{"formula": "Be8Se3S5", "sg": "P3m1", "xc": "HSE06", "conventional cell volume [Å³]": 245.4, "number of formula units Z": 1}
{"formula": "Ti2SnS3Se3", "sg": "P3m1", "xc": "BEEF-vdW", "cell volume [Å³]": 217.4, "number of formula units Z": 1, "volume per atom [Å³]": 24.16}
{"formula": "CuScS2", "sg": "P3m1", "xc": "r2SCAN", "cell volume (Z = 1) [Å³]": 72.44}
{"formula": "HfZrMo2", "sg": "P4/mmm", "xc": "PET-OMAD-S (machine-learned potential)", "unit-cell volume [Å³]": 71.27, "number of formula units Z": 1}
{"formula": "Zn2SnSiN4", "sg": "Pmn21", "xc": "r2SCAN", "unit-cell volume [Å³]": 187.7, "number of formula units Z": 2}
{"formula": "Sc3HfZr2Ir6", "sg": "Cmmm", "xc": "HSE06", "unit-cell volume (24 atoms) [Å³]": 410.4, "volume per atom [Å³]": 17.10}
{"formula": "LaYB4C4", "sg": "P4/m", "xc": "r2SCAN", "cell volume [Å³]": 109.6, "number of formula units Z": 1}
{"formula": "Ba4InBi4", "sg": "P42/nmc", "xc": "r2SCAN", "unit cell volume (18 atoms) [Å³]": 784.6}
{"formula": "α-MgCl2", "sg": "R-3m", "xc": "PBEsol+D3(BJ)", "unit cell volume (hexagonal axes) [Å³]": 187.8, "number of formula units Z": 3}
{"formula": "half-Heusler NbRuSb", "xc": "r2SCAN", "conventional cell volume (12 atoms) [Å³]": 234.0}
{"formula": "MgZnC", "sg": "F-43m", "xc": "r2SCAN", "unit cell volume (Z = 4) [Å³]": 144.7}
{"formula": "Cd3Sn", "sg": "Pm-3m", "xc": "PET-OMat-S (machine-learned potential)", "unit cell volume [Å³]": 98.30, "number of formula units Z": 1, "volume per atom [Å³]": 24.57}
{"formula": "AuSn2", "sg": "C2/c", "xc": "PET-OMAD-S (machine-learned potential)", "unit-cell volume [Å³]": 277.0, "number of formula units Z": 4}
{"formula": "RePt5", "sg": "Cmmm", "xc": "HSE06", "unit cell volume (12 atoms) [Å³]": 179.6}
{"formula": "AgGa6Al2", "sg": "P-6m2", "xc": "r2SCAN", "volume of the conventional unit cell [Å³]": 155.6, "number of atoms in the cell": 9}
{"formula": "LaMnAs", "sg": "P4/nmm", "xc": "BEEF-vdW", "unit cell volume (Z = 2) [Å³]": 127.8}
{"formula": "BaPtAl6", "sg": "P4/mmm", "xc": "SOGGA", "unit cell volume [Å³]": 161.2, "number of atoms in the cell": 8, "volume per atom [Å³]": 20.15}
{"formula": "CsNdTi2O6", "sg": "P4/mmm", "xc": "PBEsol", "cell volume V (10 atoms) [Å³]": 156.8, "volume per atom [Å³]": 15.68}
{"formula": "Ga2AlP2As", "sg": "P3m1", "xc": "MS2", "unit cell volume [Å³]": 128.3, "number of formula units Z": 1, "volume per atom [Å³]": 21.38}
{"formula": "LiAlP4O12", "sg": "Pbcn", "xc": "r2SCAN", "unit cell volume [Å³]": 919.4, "number of atoms in the cell": 72}
{"formula": "BaSrNiAsO6", "sg": "F-43m", "xc": "PBEsol", "conventional cell volume (Z = 4) [Å³]": 462.9}
{"formula": "Ta4AuC2As", "sg": "P-6m2", "xc": "r2SCAN", "volume of the unit cell (Z = 1) [Å³]": 115.9}
{"formula": "LaCoPb2Si", "sg": "Fmm2", "xc": "r²SCAN+rVV10", "volume of the conventional unit cell (Z = 4) [Å³]": 452.9}
{"formula": "EuPt2Si2", "sg": "P4/nmm", "xc": "r2SCAN", "cell volume V [Å³]": 178.0, "number of atoms in the cell": 10, "volume per atom [Å³]": 17.80}
{"formula": "MgZnIn4Se8", "sg": "R3m", "xc": "HSE06", "unit cell volume (hexagonal axes) [Å³]": 1074, "number of formula units Z": 3, "volume per atom [Å³]": 25.56}
{"formula": "RuO2", "sg": "I-42d", "xc": "r2SCAN", "conventional cell volume (Z = 4) [Å³]": 183.0}
{"formula": "Ca2Al3InO8", "sg": "Pm", "xc": "LDA", "volume of the unit cell [Å³]": 153.2, "number of atoms in the cell": 14}
{"formula": "beta′-AgZn", "sg": "Pm-3m", "xc": "PET-OMat-S (machine-learned potential)", "unit cell volume (Z = 1) [Å³]": 32.29}
{"formula": "CsAgAlF6", "sg": "C2", "xc": "r2SCAN", "conventional cell volume [Å³]": 333.3, "number of atoms in the cell": 18, "volume per atom [Å³]": 18.52}
{"formula": "Pd14BiPbAs4", "sg": "Cmmm", "xc": "MACE-MPA-0 (machine-learned potential)", "cell volume [Å³]": 697.0, "number of atoms in the cell": 40}
{"formula": "Na3Mn2SbO6", "sg": "C2/m", "xc": "PBE", "unit-cell volume [Å³]": 290.2, "number of atoms in the cell": 24, "volume per atom [Å³]": 12.09}
{"formula": "TiPdNi2Ge2", "sg": "P4mm", "xc": "PET-OMat-S (machine-learned potential)", "cell volume (Z = 1) [Å³]": 84.75}